Computed values

At the r2SCAN+rVV10 level, Bi2OS2 (P4/nmm) shows a specific heat capacity at 300 K of 0.236 J g⁻¹ K⁻¹.